DFT results

## rhombohedral CaISeTl (R3m, rhombohedral)
hybrid DFT (HSE06) results
theoretical bandgap energy: 2.76 eV

## BiGa3(BO3)4 (R32), at 300 K
DFT (r2SCAN) results
cutoff frequency for 50% of the phonon heat transport in 100 nm grains: 98 cm^-1
cutoff frequency for 90% of the phonon heat transport in 100 nm grains: 244 cm^-1